crystal	symmetry	system	theory	lowest ω_opt(Γ) (< 0 if imaginary) [1/cm]
Ba2GaNbO6	No. 225	-	HSE06	128.5
Ca2MgNBi	No. 123	at the lattice parameters of Ca2MgNSb	PET-OMat-S (machine-learned potential)	77.84
Cd6TeS5	No. 157	-	r²SCAN	38.83
PtNO2F6	No. 65	-	r2SCAN+D3(BJ)	-318.5